Computed values

When triclinic Mg2 O7 V2 (P-1) (at 300 K) is calculated with DFT-r2SCAN, the frequency below which heat is carried (50%) is 81 cm-1 and the frequency below which heat is carried (90%) is 316 cm-1.